Simulation summary

Q: What does r2SCAN+U give for MnO2 in P-3m1, trigonal?
A: The total spin moment is 1.5 μB/formula unit.

Task: estimate the DFT-r2SCAN result for Mo2OS3 in R3m, rhombohedral.
Answer: total spin moment 0.00 μB/formula unit

Task: estimate the optB88-vdW result for MoNiO4 in Cmcm, orthorhombic (remark: other calculations of this phase find no net moment).
Answer: total spin moment 2.00 μB/formula unit

Q: What does DFT-r2SCAN give for ScAl20N19 in P3m1?
A: The total spin moment is 0.00 μB/formula unit.

Task: estimate the DFT-r2SCAN result for Al2Sr2O5 in Ima2, orthorhombic.
Answer: total spin moment 0.00 μB/formula unit

Task: estimate the r2SCAN+rVV10 result for TcNaO4 in P2_1/c, monoclinic.
Answer: total spin moment 0.00 μB/formula unit

Task: estimate the DFT-r2SCAN result for Sc3InO6 in Pcca.
Answer: total spin moment 0.00 μB/formula unit

Task: estimate the DFT-r2SCAN result for TiGa2Ca3O8 in Pc, monoclinic.
Answer: total spin moment 0.00 μB/formula unit